Simulation summary

## NiSnF4 in C2/c
r2SCAN+U results
mass density: 4.45 g/cm^3

## Y₁₇Zr₂N₂₁ in P4/mmm
r2SCAN results
mass density: 5.62 g/cm^3
ΔE vs. competing phases: 51 meV/atom
cohesion energy: 6.38 eV per atom
electronic density of states at the Fermi level N(EF): 0.12 per eV per atom

## Mg₅HgO₆ in P4/mmm
r2SCAN results
mass density: 5.490 g/cm^3
mean NN distance: 2.076 Å
unit-cell edge length a: 3.080 Å
unit-cell edge length c: 13.33 Å
Hg-site bond length averaged over the 6 nearest neighbours: 2.307 Å

## amorphous Si40Al31Hf29 oxynitride with 26% N
r2SCAN+rVV10 results
remark: a learned potential made the glass
ρ: 4.91 g/cm^3

## La₃O₄F in R3̄m
r2SCAN results
mass density: 5.25 g/cm^3
ΔE vs. competing phases: 161 meV/atom
cohesion energy: 6.70 eV per atom

## HfTaTc2 in Fm-3m
r2SCAN results
mass density: 13.98 g/cm^3
ΔE vs. competing phases: 6 meV/atom
cohesion energy: 7.27 eV per atom
electronic density of states at the Fermi level N(EF): 0.78 per eV per atom

## Sr₂Pd₄Sn₃Ge in P4̄m2
r2SCAN results
mass density: 7.59 g/cm^3

## ordered MgTe₀.₇₅S₀.₂₅ in Pmm2
r2SCAN+rVV10 results
mass density: 3.51 g/cm^3
ΔE vs. competing phases: 44 meV/atom
cohesion energy: 3.38 eV per atom

## RbAgHfSe3 in Cmcm
r2SCAN results
mass density: 6.32 g/cm^3
ΔE vs. competing phases: 52 meV/atom
cohesion energy: 4.13 eV per atom

## Sr₂Pt₃Zn₄Al in P4̄m2
r2SCAN results
mass density: 8.91 g/cm^3

## SnMo₃SiN₅ in P3̄1m
r2SCAN+rVV10 results
mass density: 6.84 g/cm^3
ΔE vs. competing phases: 150 meV/atom
cohesion energy: 5.65 eV per atom
electronic density of states at the Fermi level N(EF): 0.10 per eV per atom

## non-crystalline 87.6ZrO2·12.4Ta2O5
r2SCAN+rVV10 results
remark: a learned potential made the glass
ρ: 6.144 g/cm^3
Young modulus: 119.978 GPa
mean cationic coordination number ⟨CN⟩: 6.337
average bond distance: 2.095 Å
formation energy E_f: -3.505 eV per atom